Simulation summary

Calculations on BaSrMgSi2O7 [P21, monoclinic] with r2SCAN yield a distance to the convex hull of 1 meV/atom, an energy of cohesion of 6.13 eV/atom and a crystallographic density Dx of 3.98 g/cm^3. With r2SCAN, we obtain for the zinc beryllium sulfide ZnBeS2 [Cm, monoclinic] a distance to the convex hull of 23 meV/atom, an energy of cohesion of 3.87 eV/atom and a crystallographic density Dx of 3.41 g/cm^3. With r2SCAN, we obtain for lead(II) pyrophosphate [P-1, triclinic] a distance to the convex hull of 0.0 meV/atom, an energy of cohesion of 5.08 eV/atom, a crystallographic density Dx of 6.29 g/cm^3 and a formation enthalpy with spin-orbit coupling of -2.074 eV/atom. Measurements on it find a density of 6.52 g/cm³. Calculations on Nb6HI11 [Pccn, orthorhombic] with r2SCAN+rVV10 yield a distance to the convex hull of 0.0 meV/atom, an energy of cohesion of 3.89 eV/atom, a crystallographic density Dx of 5.42 g/cm^3 and a formation enthalpy with spin-orbit coupling of -0.596 eV/atom. With r2SCAN+U+rVV10, we obtain for the potassium chromium chloride K3Cr2Cl9 [P63/m, hexagonal] a distance to the convex hull of 0.0 meV/atom and a crystallographic density Dx of 2.59 g/cm^3. With r2SCAN+rVV10, we obtain for ZnIn2S4 [R3m] a distance to the convex hull of 78 meV/atom, an energy of cohesion of 3.51 eV/atom and a crystallographic density Dx of 4.42 g/cm^3. As measured, ZnIn2S4 ((III)a layered polytype, R3m) has a density of 4.42 g/cm³. Calculations on RbSbS2 [P-1, triclinic] with r2SCAN+rVV10 yield a distance to the convex hull of 0.0 meV/atom, an energy of cohesion of 3.32 eV/atom, a crystallographic density Dx of 3.85 g/cm^3 and a formation enthalpy with spin-orbit coupling of -0.868 eV/atom. Calculations on the gold vanadium oxide AuV2O6 [Ibam, orthorhombic] with r2SCAN+U yield a distance to the convex hull of 107 meV/atom, a crystallographic density Dx of 4.92 g/cm^3 and a formation enthalpy with spin-orbit coupling of -1.726 eV/atom. With r2SCAN, we obtain for the lithium gadolinium sulfide LiGdS2 [R-3m, rhombohedral] a distance to the convex hull of 0.0 meV/atom, an energy of cohesion of 4.95 eV/atom and a crystallographic density Dx of 4.53 g/cm^3. Calculations on the potassium uranium plutonium selenide K2UPu2Se6 [C2/m, monoclinic] with r2SCAN+rVV10 yield a distance to the convex hull of 18 meV/atom, an energy of cohesion of 4.60 eV/atom, a crystallographic density Dx of 5.99 g/cm^3 and a formation enthalpy with spin-orbit coupling of -1.725 eV/atom. Calculations on the lead gold chloride Pb5AuCl12 [C2/m, monoclinic] with r2SCAN+rVV10 yield a distance to the convex hull of 101 meV/atom, an energy of cohesion of 3.14 eV/atom, a crystallographic density Dx of 5.18 g/cm^3 and a formation enthalpy with spin-orbit coupling of -1.103 eV/atom. Calculations on Rb3Np2PuTe6 [P-31m] with r2SCAN+rVV10 yield a distance to the convex hull of 31 meV/atom, an energy of cohesion of 4.00 eV/atom, a crystallographic density Dx of 6.14 g/cm^3 and a formation enthalpy with spin-orbit coupling of -1.360 eV/atom.